Crystal & Space group & Case & observed & Theory & Remark & Result \\
\hline
TlCuPaS$_{3}$ & Cmcm, orthorhombic & - & - & r2SCAN & - & maximum sphere-projected spin moment 0.92 μ_B \\
CsInSe & C2/m, monoclinic & - & - & PBEsol & - & electron effective mass 0.66 m0 \\
YCuS2 & Pnma & interstitial Y & - & r²SCAN with HSE06 band edges & - & ZPL (h⁺ capture at q = +2) 1.61 eV; reorganization energy for hole capture by the q = +2 defect 0.31 eV; ⟨ħω⟩ (h⁺ capture, initial q = +2) 27 meV; lower bound on the Huang–Rhys factor S for hole capture in charge state +2 11.6; classical NMP hole-capture barrier (initial charge state +2) 1.35 eV; peak emission energy E$_{em}$ for hole capture at charge +2 (if radiative) 1.30 eV \\
CoPS & Pmn21 & - & CoPS (pyrite-type derivative, tetragonal): band gap = 0.4 eV (298 K) & r2SCAN & - & r2SCAN gap without SOC 0.38 eV \\
non-crystalline 58.9SiO$_{2}$-22.1TiO$_{2}$-13.7CaO-5.3B$_{2}$O$_{3}$ (mol%) & - & - & - & r²SCAN+rVV10 & a learned potential made the glass & average B Born effective charge Z* 2.28 e; average Ca Born effective charge Z* 2.41 e; average O Born effective charge Z* -1.80 e; average Si Born effective charge Z* 3.38 e; average Ti Born effective charge Z* 4.04 e \\
Ba$_{3}$Y$_{3}$ScTe$_{8}$ & R$\bar{3}$m, rhombohedral & - & - & r²SCAN+rVV10 & - & DOS at the Fermi level (SOC included) 0.34 per eV per atom \\
BiCm3O3 & C2/m & - & - & r2SCAN & - & ΔH$_{f}$ -2.8 eV atom⁻¹ \\
NiGe$_{2}$ & Cmce, orthorhombic & - & - & r2SCAN & - & plasma energy ħω_p 5.18 eV; square root of the mean-square Fermi velocity 6.47 ×10⁵ m/s; ρ$_{0}$ × λ 12.9 ×10⁻¹⁶ Ω m²; minimum plasma frequency 3.59 eV; largest intraband plasma frequency 5.90 eV; electrical resistivity times electron mean free path (ρ·λ) for transport along the best axis 10.6 ×10⁻¹⁶ Ω m² \\
Tl$_{4}$PuO$_{5}$ & I4/m, tetragonal & - & - & r²SCAN+U & - & cell volume per atom 19 Å³/atom \\
BaGeF$_{4}$ & P4/nmm, tetragonal & - & - & r2SCAN & - & r2SCAN gap without SOC 4.44 eV \\
Zr$_{2}$Si$_{3}$ & Pmmn, orthorhombic & - & - & phonons alone in r²SCAN, at 300 K & - & electron mean free path λ at 300 K (r2SCAN) 10.1 nm \\
Y$_{2}$ScInN$_{4}$ & Pmm2, orthorhombic & -1.2% axial strain in the [001] direction & - & PBEsol on HSE06 bands with spin–orbit coupling & - & electron mobility averaged over all directions at 300 K 223.8 cm²/(V s); μ$_{n}$ (∥ stress, 300 K) 323.2 cm²/(V s); mean electron mobility transverse to the applied stress at 300 K 174.2 cm²/(V s) \\